Simulation summary

| compound | space group | case | method | remark | result |
|---|---|---|---|---|---|
| CuGeAsS | R3m | - | SCAN+rVV10 | doubtful: it includes the strain energy of another functional's geometry | formation energy from the elements -0.27 eV atom⁻¹ |
| FePt2Ni | P4/mmm | biaxially strained by -0.5% in the (001) plane | HSE06 | - | average volume per atom 13.7 A^3/atom |
| TlAgPuS3 | Cmcm | - | r2SCAN | - | Pu 5f PDOS per atom integrated over occupied states 5.1; centre of gravity of the occupied Pu 5f states with respect to the top of the valence band -1.44 eV; S 3p PDOS per atom integrated over occupied states 4.5; centre of gravity of the occupied S 3p states with respect to the top of the valence band -2.45 eV |
| K5Li3Ba4Mg4H24 | R3m | - | r2SCAN+U ΔSCF, scaled to measurement | - | predicted lowest Ce³⁺ 4f → 5d excitation energy 2.20 eV |
| C5H10N2O2 | P21/c | - | r2SCAN+rVV10 | - | formation energy from the elements -0.42 eV atom⁻¹ |
| CsTbZnSe3 | Cmcm | H(i) defect | HSE06 | 4f levels left out | (+1/-1) level relative to the valence band maximum 1.81 eV; (+1/-1) level's depth below the conduction band minimum 1.17 eV |
| La5AuGa2 | I4/mcm | - | r2SCAN | - | average volume per atom 29.9 A^3/atom |
| Cs2NbOCl5 | I4mm | - | r2SCAN+rVV10 | - | calculated smallest direct gap 2.45 eV |
| BaPd2In | Pmmn | - | LDA | - | net magnetization 0.00 Bohr magnetons per atom |
| Cd2Sn2As2BiSb | C2 | at 2 GPa | r2SCAN | - | a 14.00 Å; unit-cell parameter b 6.195 Å; c-axis lattice parameter 6.387 Å; D_calc 6.340 g/cc; average nearest-neighbor distance ⟨dNN⟩ 2.672 Å; minimum distance from Sn to its nearest neighbors 2.638 Å |
| ScAg2GaS4 | I-4 | - | HSE06 | - | lowest zone-center optical phonon frequency (negative if imaginary) 38.40 cm^-1 |
| Li6Si | R-3m | - | r2SCAN | - | DOS near EF (about ±0.2 eV) 0.259 states/eV per atom |
| LiBiF6 | R-3 | - | r2SCAN | - | in-plane (ab) electron effective mass 1.5 mₑ; electron effective mass along c 1.2 mₑ |
| Cs2PdH2 | I4/mmm | V(Cs)^× defect, supercell of 25 atoms | r2SCAN | - | mean radial displacement of the defect's first coordination shell (positive outward) 0.110 Å; greatest distance moved by any host atom 1.760 Å |
| K2MgSnO4 | I-4 | - | r2SCAN | - | effective hole mass parallel to the ab plane 10 mₑ; effective mass of holes in the c direction 11 mₑ |
| MnFe2B4 | Immm | - | r2SCAN | - | r2SCAN saturation magnetization μ_0M_s 0.00 T |
| LaMgAg | P-62m | spin-orbit: if heavy | r2SCAN with the coupling to phonons | - | Sommerfeld coefficient γ (r2SCAN, SOC-corrected where applicable) 12.48 mJ/(mol K²) |
| Ba2CaAl2P4 | C2/m | V on Al's site, in the growth that favours it most | r2SCAN+rVV10 with HSE06 band edges | - | formation energy (EF = Eg/2) 0.76 eV |
| Co6AgCu7 | Amm2 | Pt substituting for Co (site 3 of 6), 16.7% Pt | BEEF-vdW | - | DOS near EF (about ±0.4 eV) 0.757 states/eV per atom; spin polarization around the Fermi energy -53.87 %; total spin moment per cell 7.792 μB; maximum local spin moment 1.631 μB |
| amorphous B0.55Si0.39O0.06 (2.184 g/cm3) | - | - | r2SCAN+rVV10 | a learned potential made the glass | Young modulus 147.938 GPa; mean coordination number 4.627; bond length (mean) 1.977 Å; formation energy per atom 0.097 eV atom⁻¹; scalar pressure -4.886 GPa |
| SrNdAl3O7 | Cmm2 | - | r2SCAN | 4f levels left out | energy above the convex hull 6 meV atom⁻¹; D_calc 4.41 g/cc |
| ScAlN2 (010) [Pmc21] [wurtzite (10-10)] with a HfZrO4 (001) [P-1] [baddeleyite (001)] overlayer | - | - | r2SCAN+rVV10 | - | interfacial work of separation 2.38 J m⁻²; shortest interatomic distance across the interface 2.07 Å; interface dipole Δ 1.81 eV |
| Ru4Pd4Ni | I4/mmm | [001] axis strained by +3%, remaining dimensions unchanged | MACE-MPA-0 (machine-learned potential) | - | strain energy 11.54 meV atom⁻¹; uniaxial tensile stress (negative in compression) 8.347 GPa |
| Sr2H3Cl | P-3m1 | - | r2SCAN | - | average volume per atom 16.9 A^3/atom |
| C22H18O8Zn | C2 | - | r2SCAN+rVV10 | - | m*h,b 1.4 mₑ |
| Cs2UO2Cl4 | C2/m | +2.25% biaxial strain in the (001) plane, other dimensions held | LDA+U | doubtful | reciprocal of the direction-averaged inverse hole effective mass 4.055 mₑ |
| amorphous silicon-oxygen (33.3 at.% Si and 66.7 at.% O) | - | - | HSE06 | a learned potential made the glass | calculated tail-to-tail band gap 7.49 eV |
| UTeO6 | P21/c | - | r2SCAN | - | average volume per atom 14.7 A^3/atom |
| amorphous Si0.63B0.25Zn0.12O1.75 | - | - | r2SCAN+rVV10 | a learned potential made the glass; the cells have voids | harmonic phonon specific heat at 500 K 0.941 J g⁻¹ K⁻¹; harmonic phonon specific heat at 600 K 1.01 J g⁻¹ K⁻¹ |
| MgPaUO6 | P-31c | - | r2SCAN shifted to the HSE06 gap | - | no(589 nm) 2.06; refractive index for 589 nm light polarised parallel to the c-axis 2.03 |
| FeCoNi2 | P4/mmm | Fe(Co)^× defect, supercell of 32 atoms | PBEsol | - | mean radial displacement of the defect's first coordination shell (positive outward) 0.010 Å; greatest distance moved by any host atom 0.024 Å |
| Ca3MgO4 | Cmmm | - | r2SCAN0 | - | calculated band gap 6.73 eV |